According to DFT (r2SCAN), ScGeTe (P4/nmm) has a field gradient Vzz (Sc) of 0.98 ×10²¹ V/m², a field gradient's asymmetry (Sc) of 0.00, a quadrupole coupling size (Sc) of 5.21 MHz, a highest NQR line (Sc) of 1.12 MHz, a field gradient Vzz (Ge) of -13.9 ×10²¹ V/m² and a field gradient's asymmetry (Ge) of 0.00.
According to DFT (r2SCAN), Mo₇Hf (Im-3m) has a field gradient Vzz (Hf) of 0.00 ×10²¹ V/m².
At the r²SCAN+rVV10 level, Bi₂In₄Mg (Cmmm) shows a field gradient Vzz (Mg) of 1.33 ×10²¹ V/m², a field gradient's asymmetry (Mg) of 0.19, a quadrupole coupling size (Mg) of 6.42 MHz, a highest NQR line (Mg) of 1.91 MHz, a field gradient Vzz (Bi) of 42.4 ×10²¹ V/m² and a field gradient's asymmetry (Bi) of 0.14.
At the DFT (r2SCAN) level, SrZn2Ga (Amm2) shows a field gradient Vzz (Ga) of 3.75 ×10²¹ V/m², a field gradient's asymmetry (Ga) of 0.68, a quadrupole coupling size (Ga) of 15.5 MHz and a highest NQR line (Ga) of 8.33 MHz.
At the r²SCAN+rVV10 level, C20H22N2O10S2Zn (C2/m) shows a field gradient Vzz (N) of -6.81 ×10²¹ V/m², a field gradient's asymmetry (N) of 0.19, a quadrupole coupling size (N) of 3.37 MHz, a highest NQR line (N) of 2.69 MHz, a field gradient Vzz (Zn) of -5.77 ×10²¹ V/m² and a field gradient's asymmetry (Zn) of 0.13.
At the DFT (r2SCAN) level, Hf6CuSb2 (P-62m) shows a field gradient Vzz (Cu) of -1.13 ×10²¹ V/m², a field gradient's asymmetry (Cu) of 0.00, a quadrupole coupling size (Cu) of 6.03 MHz, a highest NQR line (Cu) of 3.02 MHz, a field gradient Vzz (Sb) of 0.87 ×10²¹ V/m² and a field gradient's asymmetry (Sb) of 0.00.
At the DFT (r2SCAN) level, Cu₄Pt₃Ti₂ (C2/m) shows a field gradient Vzz (Ti) of 3.38 ×10²¹ V/m², a field gradient's asymmetry (Ti) of 0.08, a quadrupole coupling size (Ti) of 20.2 MHz and a highest NQR line (Ti) of 4.33 MHz.
At the r²SCAN+U level, V₄YCa₃O₁₂ (Pm) shows a field gradient Vzz (Y) of -5.81 ×10²¹ V/m² and a field gradient's asymmetry (Y) of 0.05.
At the DFT (r2SCAN) level, MgCu3Ga3 (R-3) shows a field gradient Vzz (Mg) of 2.61 ×10²¹ V/m², a field gradient's asymmetry (Mg) of 0.00, a quadrupole coupling size (Mg) of 12.6 MHz, a highest NQR line (Mg) of 3.77 MHz, a field gradient Vzz (Cu) of 2.70 ×10²¹ V/m² and a field gradient's asymmetry (Cu) of 0.43.
According to DFT (r2SCAN), ordered Hf₀.₅Ti₀.₅Nb₃ (Cmmm) has a field gradient Vzz (Hf) of -3.21 ×10²¹ V/m², a field gradient's asymmetry (Hf) of 0.17, a quadrupole coupling size (Hf) of 262 MHz, a highest NQR line (Hf) of 55.9 MHz, a field gradient Vzz (Ti) of 1.07 ×10²¹ V/m² and a field gradient's asymmetry (Ti) of 0.28.
According to r²SCAN+U, Ba2VO4 (I4/mmm) has a field gradient Vzz (Ba) of -1.68 ×10²¹ V/m², a field gradient's asymmetry (Ba) of 0.00, a quadrupole coupling size (Ba) of 9.60 MHz, a highest NQR line (Ba) of 4.80 MHz, a field gradient Vzz (V) of 1.22 ×10²¹ V/m² and a field gradient's asymmetry (V) of 0.00.
According to DFT (r2SCAN), Ni₂CoCa₄C₅ (C2/m) has a field gradient Vzz (Co) of 11.9 ×10²¹ V/m², a field gradient's asymmetry (Co) of 0.37, a quadrupole coupling size (Co) of 120 MHz, a highest NQR line (Co) of 25.4 MHz, a field gradient Vzz (Ni) of 8.77 ×10²¹ V/m² and a field gradient's asymmetry (Ni) of 0.29.